Simulation summary

crystal, system, theory, remark, result
Ti₃₃.₃₃O₆₆.₆₇ glass, V_Ti center, hybrid DFT (HSE06), this method failed its lab check; a learned potential made the glass, standard deviation over sites of the transition level above valence band (-2/-3) 0.33 eV; standard deviation over sites of the transition level above valence band (-3/-4) 0.33 eV; standard deviation over sites of the transition level above valence band (-2/-4) 0.24 eV
Hf₃₃.₃₃O₆₆.₆₇ glass, Caᵢ center, hybrid DFT (HSE06), this method failed its lab check; a learned potential made the glass; the carrier often lies away from the defect, standard deviation over sites of the transition level above valence band (+2/+1) 0.25 eV; standard deviation over sites of the transition level above valence band (+1/0) 0.26 eV
amorphous Al2O3, Bi on Al's site, hybrid DFT (HSE06), this method failed its lab check; a learned potential made the glass, standard deviation over sites of the transition level above valence band (+1/0) 0.60 eV; standard deviation over sites of the transition level above valence band (0/-1) 0.43 eV
amorphous La2Hf2O7, N on O's site, hybrid DFT (HSE06), this method failed its lab check; a learned potential made the glass, standard deviation over sites of the transition level above valence band (+1/0) 0.21 eV; standard deviation over sites of the transition level above valence band (0/-1) 0.42 eV; standard deviation over sites of the transition level above valence band (+1/-1) 0.17 eV
amorphous InGaZnO4, Tl on In's site, hybrid DFT (HSE06), this method failed its lab check; a learned potential made the glass; the carrier often lies away from the defect, standard deviation over sites of the transition level above valence band (+1/0) 0.19 eV
La₂₀Al₂₀O₆₀ glass, P_O center, hybrid DFT (HSE06), this method failed its lab check; a learned potential made the glass, standard deviation over sites of the transition level above valence band (+1/0) 0.36 eV; standard deviation over sites of the transition level above valence band (0/-1) 0.21 eV; standard deviation over sites of the transition level above valence band (+1/-1) 0.22 eV
amorphous HfSiO4, La on Hf's site, hybrid DFT (HSE06), this method failed its lab check; a learned potential made the glass, standard deviation over sites of the transition level above valence band (0/-1) 0.35 eV
La₁₈.₁₈Si₁₈.₁₈O₆₃.₆₄ glass, Al_La center, hybrid DFT (HSE06), this method failed its lab check; a learned potential made the glass; the carrier often lies away from the defect, standard deviation over sites of the transition level above valence band (0/-1) 0.45 eV